Simulation summary

[GAM] LaIrGa5 (P4/mmm, no. 123), on the lattice of LaCoGa5: electronic DOS in a window of about ±0.2 eV centered on the Fermi energy = 0.324 states/eV per atom
[AM05] YPt2Sn (P63/mmc): electronic DOS in a window of about ±0.2 eV centered on the Fermi energy = 0.445 states/eV per atom
[r²SCAN] CsKIn2Pb2 (P4mm, no. 99) (remark: doubtful): electronic DOS in a window of about ±0.2 eV centered on the Fermi energy = 0.175 states/eV per atom
[PBEsol] BaCu2P2 (P4/nmm, no. 129) (remark: doubtful): electronic DOS in a window of about ±0.2 eV centered on the Fermi energy = 0.384 states/eV per atom
[optB88-vdW] TiNi (Pnma, no. 62) (remark: doubtful: the average over energy may be far from the value at the Fermi level itself, and can even change the other way): electronic DOS in a window of about ±0.2 eV centered on the Fermi energy = 0.998 states/eV per atom
[r²SCAN] Zn3PdAg (C2/c, no. 15), at 5 GPa: electronic DOS in a window of about ±0.2 eV centered on the Fermi energy = 0.263 states/eV per atom
[PBEsol] La2Zn2Al4SiGe (Amm2, no. 38): electronic DOS in a window of about ±0.2 eV centered on the Fermi energy = 0.512 states/eV per atom
[PBEsol+SOC] SrCo2PAs (I4mm, no. 107), (100) slab, 3.8 Å film: electronic DOS in a window of about ±0.2 eV centered on the Fermi energy = 0.960 states/eV per atom, largest local magnetic moment (spin contribution) = 0.771 μ_B, largest orbital moment magnitude on any atom = 0.034 μ_B
[HSE06] VPd2NiGe2 (P21/m), (100) surface, 6.2 Å film: electronic DOS in a window of about ±0.2 eV centered on the Fermi energy = 0.486 states/eV per atom
[OFR2] Zr4Ru2NiGa (R-3m): electronic DOS in a window of about ±0.2 eV centered on the Fermi energy = 0.796 states/eV per atom
[optB88-vdW] Nb2ZnAl3 (P63/mmc, no. 194), (10-10) slab, 8.9 Å film: electronic DOS in a window of about ±0.2 eV centered on the Fermi energy = 0.580 states/eV per atom
[r2SCAN+rVV10] CoGe2 (C2/m, no. 12): electronic DOS in a window of about ±0.2 eV centered on the Fermi energy = 0.459 states/eV per atom